{"compound": "CaICl", "space_group": "C2/m", "method": "r2SCAN+rVV10", "energy above hull (E_hull) [meV per atom]": 21, "cohesive energy (E_coh) [eV/atom]": 3.97, "density [g/cm3]": 3.28, "formation energy E_f calculated with spin–orbit coupling (SOC) [eV/atom]": -2.298}
{"compound": "orthorhombic Mg2CdS3", "space_group": "Fdd2", "system": "Mg-on-Cd antisite defect", "method": "DFT-HSE06", "trap level Et − Ev (+2/0) [eV]": 0.07, "trap depth Ec − Et (+2/0) [eV]": 3.50}
{"compound": "monoclinic LaTaO4", "space_group": "P21/c", "method": "DFT-HSE06", "calculated direct band gap [eV]": 4.32, "bandgap calculated with spin–orbit coupling (SOC) [eV]": 4.27, "calculated min. direct gap (incl. SOC) [eV]": 4.31}
{"compound": "tetragonal Al2AsP", "space_group": "P-4m2", "system": "O atom occupying an As lattice site", "method": "r2SCAN with HSE06 band edges", "unpaired-spin count for q = +1": 0.00, "unpaired-spin count for q = 0": 1, "unpaired-spin count for q = -1": 0.00}
{"compound": "wurtzite BP", "space_group": "P63mc", "system": "interstitial Li, in the growth that favours it most", "method": "r2SCAN with HSE06 band edges", "formation energy ΔEf with the Fermi level at the center of the bandgap [eV]": 2.25}
{"compound": "hexagonal Co6Ge2Si", "space_group": "P-62m", "method": "DFT-r2SCAN", "calculated band-gap energy [eV]": 0.00}
{"compound": "Sr7Nb6O21", "space_group": "R-3", "system": "neutral O vacancy, site 18f at 0.0 0.44 0.14, O-rich", "method": "DFT-r2SCAN", "energy of formation with atoms fixed at their unrelaxed positions [eV]": 6.60, "net moment change [μB]": 0.0}
{"compound": "Ni2S3", "space_group": "R-3", "method": "DFT-r2SCAN", "ρλ product along the least favorable axis [×10⁻¹⁶ Ω m²]": 50.3, "transport spin polarization [%]": 55}
{"compound": "orthorhombic ScTi", "space_group": "Pbcm", "method": "DFT-r2SCAN", "remark": "The state that began with all its spins parallel has lost its moments, and lies 20 meV per spin above this order in r2SCAN, which is far less than parallel spins do in the model. So its spins don't follow the model, and none of these values can be relied on", "average on-site plus induced spin moment μs per Ti [μB]": 0.49}
{"compound": "NpOSe", "space_group": "P4/nmm", "method": "PBEsol+SOC", "remark": "doubtful", "density of electronic states g(E) within roughly 0.4 eV on either side of the Fermi level [states/eV per atom]": 1.457}
{"compound": "rhombohedral CsAgMn2I8", "space_group": "R-3", "method": "r2SCAN+U+rVV10", "EFG tensor eigenvalue Vzz for Cs [×10²¹ V/m²]": 1.68, "ηQ(Cs)": 0.00, "size of the Cs NMR quadrupolar coupling CQ [MHz]": 0.140, "highest zero-field quadrupole resonance frequency of the Cs nuclei [MHz]": 0.030, "EFG tensor eigenvalue Vzz for Ag [×10²¹ V/m²]": -0.61, "ηQ(Ag)": 0.00}
{"compound": "triclinic C24H26N4Ni2O16", "space_group": "P-1", "method": "r2SCAN+rVV10", "E_f [eV/atom]": -0.49}
{"compound": "Ti2Al3", "space_group": "C2/m", "system": "(001) surface", "method": "DFT-PBEsol", "WF [eV]": 4.50}
{"compound": "antifluorite Mg2Si (110)/orthorhombic GeF2 (011) stack", "method": "r2SCAN+rVV10 with HSE06 band edges", "valence band offset Ev(Mg2Si) − Ev(GeF2) [eV]": 2.48, "conduction band offset Ec(Mg2Si) − Ec(GeF2) [eV]": -2.12}
{"compound": "LaTiN2", "space_group": "Pmmn", "method": "DFT-r2SCAN", "nearest-neighbour bond length d(Ti–N) [Å]": 1.97, "nearest-neighbour bond length d(La–N) [Å]": 2.52}
{"compound": "monoclinic Fe2RhAl4", "space_group": "P2/m", "method": "DFT-r2SCAN", "calculated band-gap energy [eV]": 0.00}